Computed values

Q: What does DFT (r2SCAN) give for Ba4HfTi3O12(110) (I4mm) (outermost layer half a plane of O, subsurface Ba2HfTiO2, from the bulk band edges)?
A: The surface ionization energy is 6.85 eV.

Task: estimate the DFT (r2SCAN) result for Tb3Si2S8I(20-1) (C2/c) (outermost layer S, subsurface S and S, from the bulk band edges) (remark: 4f levels left out).
Answer: surface ionization energy 6.86 eV

Task: estimate the hybrid DFT (HSE06) result for natisite-type Na2TiGeO5(101) (outermost layer half a plane of Na, subsurface 2 O, from the bulk band edges).
Answer: surface ionization energy 6.66 eV

Q: What does DFT (r2SCAN) give for LTO lanthanum cuprate(001) (outermost layer half a plane of O, subsurface O, from the bulk band edges)?
A: The surface ionization energy is 4.56 eV.

Task: estimate the r2SCAN+rVV10 result for Cd2ZnSe2S(110) (Cmc21) (outermost layer ZnS, subsurface CdSe, from the bulk band edges).
Answer: surface ionization energy 6.05 eV

Task: estimate the hybrid DFT (HSE06) result for the (0001) surface of SrSiTeO6 (P312) (ending in half a plane of Sr over 3 O, from the bulk band edges).
Answer: surface ionization energy 5.19 eV

Task: estimate the hybrid DFT (HSE06) result for the (110) surface of Ag2CdSiTe2Se2 (C2) (ending in half a plane of Cd over Te, from the bulk band edges).
Answer: surface ionization energy 5.55 eV

Q: What does DFT (r2SCAN) give for Zn4Ta2O9(10-11) (P-3c1) (outermost layer O (out of 3 O), subsurface Zn (out of Zn2Ta), O, 2 O, ZnTa (out of Zn2Ta), 2 O (out of 3 O) and Zn2Ta, from the bulk band edges)?
A: The surface ionization energy is 7.06 eV.

Q: What does r2SCAN+rVV10 give for Ag2CdSnTe3S(11-1) (Cm) (outermost layer Ag, subsurface Te, from the bulk band edges)?
A: The surface ionization energy is 5.45 eV.

Task: estimate the hybrid DFT (HSE06) result for Na6CoSe4(10-10) (P63mc) (outermost layer Na, subsurface 2 Na, from the bulk band edges).
Answer: surface ionization energy 4.22 eV

Task: estimate the DFT (r2SCAN) result for Sr2Sc2(B2O5)(BO3)2(01-1) (P-1) (outermost layer Sr, subsurface O, from the bulk band edges).
Answer: surface ionization energy 5.53 eV

Q: What does r2SCAN+rVV10 give for the (103) surface of BaMgTe2 (Pnma)?
A: The surface ionization energy is 4.81 eV.

Q: What does DFT (r2SCAN) give for delafossite AgScO2(01-12)?
A: The surface ionization energy is 5.43 eV.

Q: What does DFT (r2SCAN) give for Sr2P4O12·6H2O(100) (P-1) (outermost layer Sr, subsurface O, from the bulk band edges)?
A: The surface ionization energy is 7.10 eV.

Task: estimate the r2SCAN+rVV10 result for KSn2Br5(001) (I4/mcm) (outermost layer half a plane of K, subsurface 2 Br, from the bulk band edges).
Answer: surface ionization energy 5.27 eV

Task: estimate the DFT (r2SCAN) result for the (100) surface of TlBa2PrCu2O7 (P4/mmm) (ending in Tl0.5O (out of TlCu2O4) over Ba2PrO3, from the bulk band edges) (remark: 4f levels left out).
Answer: surface ionization energy 4.28 eV